Calculations on KScCl4 (Pbcn) with r2SCAN+rVV10 (remark: has imaginary modes) yield a minimum phonon frequency (negative if imaginary) of -16 cm^-1, an ω_max of 387 cm^-1 and a zone-center wavenumber ν_LO of the highest longitudinal mode of 387 cm^-1.

With r2SCAN+rVV10, we obtain for Sn2PO4 (C2) (remark: has imaginary modes) a minimum phonon frequency (negative if imaginary) of -56 cm^-1.

With DFT (r2SCAN), we obtain for HgMnS2 (R-3m) (remark: has imaginary modes) a minimum phonon frequency (negative if imaginary) of -17 cm^-1.

With DFT (r2SCAN), we obtain for Sr2PtZrO6 (Fm-3m) (remark: has imaginary modes) a minimum phonon frequency (negative if imaginary) of -139 cm^-1 and an ω_max of 850 cm^-1.

With r2SCAN+U, we obtain for CsMnZrF7 (Cmcm) (remark: has imaginary modes) a minimum phonon frequency (negative if imaginary) of -16 cm^-1 and an ω_max of 569 cm^-1.

With r2SCAN+rVV10, we obtain for As2Se3 (P-3m1) (remark: has imaginary modes) a minimum phonon frequency (negative if imaginary) of -61 cm^-1 and an ω_max of 257 cm^-1.

Calculations on RbZnP3O9 (R32) with DFT (r2SCAN) (remark: has imaginary modes) yield a minimum phonon frequency (negative if imaginary) of -81 cm^-1, an ω_max of 1340 cm^-1 and a zone-center wavenumber ν_LO of the highest longitudinal mode of 1324 cm^-1.

Calculations on HfZr2N4 (Cmcm) with DFT (r2SCAN) (remark: has imaginary modes) yield a minimum phonon frequency (negative if imaginary) of -39 cm^-1, an ω_max of 724 cm^-1 and a zone-center wavenumber ν_LO of the highest longitudinal mode of 722 cm^-1.

Calculations on CsSrF3 (Pm-3m) with DFT (r2SCAN) (remark: has imaginary modes) yield a minimum phonon frequency (negative if imaginary) of -57 cm^-1, an ω_max of 444 cm^-1 and a zone-center wavenumber ν_LO of the highest longitudinal mode of 417 cm^-1.

Calculations on KAg2NbSe4 (Ama2) with r2SCAN+rVV10 (remark: has imaginary modes) yield a minimum phonon frequency (negative if imaginary) of -25 cm^-1, an ω_max of 321 cm^-1 and a zone-center wavenumber ν_LO of the highest longitudinal mode of 321 cm^-1.

With DFT (r2SCAN), we obtain for Na2TcF6 (P-3m1) (remark: has imaginary modes) a minimum phonon frequency (negative if imaginary) of -121 cm^-1, an ω_max of 662 cm^-1 and a zone-center wavenumber ν_LO of the highest longitudinal mode of 662 cm^-1.

Calculations on Na2Fe(HPO3)2 (Pnma) with r2SCAN+U (remark: has imaginary modes) yield a minimum phonon frequency (negative if imaginary) of -56 cm^-1, an ω_max of 2497 cm^-1 and a zone-center wavenumber ν_LO of the highest longitudinal mode of 2497 cm^-1.